First-principles data

Crystal  Symmetry  System  Theory  Remark  Result
CuHg2AlS4  I-4  -  an optimally tuned hybrid with spin-orbit coupling  -  computed band gap 1.6 eV
NaAg2PtCl8  P2/m  -  r2SCAN+rVV10  -  states at Fermi level with spin-orbit coupling 0.18 per eV per atom
CrCo5Ga4  P4/mmm  -  r²SCAN  -  states at the Fermi level per eV per atom of its element (Cr 3d) 1.17; states at the Fermi level per eV per atom of its element (Co 3d) 0.39; states at the Fermi level per eV per atom of its element (Ga 4s) 0.009; states at the Fermi level per eV per atom of its element (Ga 4p) 0.11
Ra2Cu2PuS5  C2/m  -  r2SCAN+rVV10  -  energy above hull 0.0 meV/atom; cohesive energy 4.73 eV/atom; density 6.84 g/cm³; formation energy with spin-orbit coupling -1.665 eV/atom
trigonal CaCd2As2(0001) on cubic PbS(111), lattice match 2  -  -  r2SCAN+rVV10  -  work of separation 0.662 J/m²; shortest distance across 2.64 Å; interface dipole 0.0406 eV
strontium hexaaluminate(0001) surface  P63/mmc  -  r²SCAN  may be polar  surface energy 1.8 J/m2
Tl(0001)–Ta2O5(100) (B-type pentoxide structure) interface  -  -  r2SCAN+rVV10  -  spacing 2.60 Å
Fe8NiRh3(103) surface  P4/mmm  -  r²SCAN  -  surface energy 2.4 J/m2
Cs2CaSnO4  P1  -  HSE12s  doubtful: it includes the strain energy of another functional's geometry  energy relative to the P2/m order 0.062 meV/atom
Mg2AlSn  I4/mmm  -  HISS+SOC  -  computed band gap 0.0 eV
La2CoCrO6  P21/c  -  r2SCAN+U  -  volume 11 Å³/atom
NaCr(SO4)2  C2/m  -  r2SCAN+U  -  magnetic moment 0.0 μB/atom
Ti5VN3  Cmmm  -  r²SCAN  -  nearest neighbours (V–N) 2.01 Å; nearest neighbours (Ti–N) 2.04 Å
magnesium ferrite  Cmcm  ion: O, by: vacancy, directions: 1  r2SCAN (on a learned potential's structures, which DFT didn't relax again where its forces were small, with any size correction from that potential's own relaxations)  -  migration barrier for O by vacancies along the easiest path 0.86 eV
scandium polonide(10-10) surface  P63/mmc  -  r²SCAN  -  surface energy 0.5 J/m2
K3Yb2(PO4)3  Ia-3d  -  HSE06  -  computed band gap 4.5 eV
cesium silver indium chloride double perovskite  -  -  HSE06  -  computed least direct gap 2.37 eV; computed band gap with spin-orbit coupling 2.35 eV
B2 PrMg(100) on cubic CaS(100)  -  -  r2SCAN+rVV10  -  shortest distance across 2.89 Å; interface dipole 0.348 eV
chromium sulfide bromide  Pmmn  -  r2SCAN+rVV10  -  electron effective mass 0.67 m_e
La2TeSeH2  P-6m2  -  LDA  -  electron effective mass 0.32 m_e
Sr4As2O  I4/mmm  -  r2SCAN+rVV10  -  density 4.52 g/cm³; energy above competing phases -44 meV/atom; cohesive energy 4.27 eV/atom
Cs2BaSrSb2  Pccm  1:1 superlattice  mBEEF  -  hole mass (harmonic mean over directions) 1.158 m_e
BeMnPaO5  C2/c  -  r2SCAN+U  -  mean Bader charge (Be) 1.76 e; mean Bader charge (Mn) 1.83 e; mean Bader charge (Pa) 3.04 e; mean Bader charge (O) -1.33 e
Hg2CdSe3  Cc  -  r2SCAN + SOC  The undoped crystal's own electrons and holes change the coefficient by 10 μV/K or more up to 10¹⁹ per cm³ at 300 K, up to 10²⁰ at 600 K and up to 10²⁰ at 900 K, and the second set's often at heavier doping and lower temperature too. Those values, of which some even have their sign reversed, hang on the gap, and on giving electrons and holes the same relaxation time. r2SCAN can close a real gap  undoped conductivity over relaxation time (third, 300 K) 0.57 ×10¹⁸ per Ω m s; undoped conductivity over relaxation time (third, 600 K) 1.5 ×10¹⁸ per Ω m s; undoped conductivity over relaxation time (third, 900 K) 2.8 ×10¹⁸ per Ω m s
GeCl2F3I  Cmce  -  LDA  -  computed band gap 1.7 eV
PaTc2Ga  P4/mmm  -  r²SCAN  -  reflectance (450 nm) 54 %; reflectance (550 nm) 55 %; reflectance (633 nm) 51 %; reflectance (650 nm) 51 %
half-Heusler ErNiSb  F-43m  electrons  r2SCAN + SOC  The undoped crystal's own electrons and holes change the coefficient by 10 μV/K or more up to 10¹⁹ per cm³ at 600 K and up to 10²⁰ at 900 K, and the second set's often at heavier doping and lower temperature too. Those values, of which some even have their sign reversed, hang on the gap, and on giving electrons and holes the same relaxation time. In the DFT code and without spin-orbit coupling, HSE06 gives these bands a gap of 0.42 eV  highest power factor over relaxation time (300 K) 23 ×10¹⁰ W/(m K² s); highest power factor over relaxation time (600 K) 58 ×10¹⁰ W/(m K² s); highest power factor over relaxation time (900 K) 97 ×10¹⁰ W/(m K² s)
Nb2V3Ni  R-3m  -  r²SCAN  -  elastic constant (C11) 293 GPa; elastic constant (C12) 153 GPa; elastic constant (C13) 142 GPa; elastic constant (C33) 360 GPa; elastic constant (C44) 69.4 GPa; elastic constant (C14) 0.6 GPa
Y2Pd2Pt4B  I4/mmm  -  r²SCAN  -  interband ε2 (3 eV) 15; interband ε2 (5 eV) 9.8
MnH2I2  C2/m  -  HSE06  -  computed band gap 3.3 eV
trigonal Hf2N2S(0001) on 6H SiC(0001)A, lattice match 2  -  -  r2SCAN+rVV10  -  work of separation 4.51 J/m²; shortest distance across 1.75 Å; interface dipole 1.54 eV
GaAl3N3P  Amm2  at 3 GPa  PBEsol  without LO-TO splitting  highest zone-center phonon 615 cm-1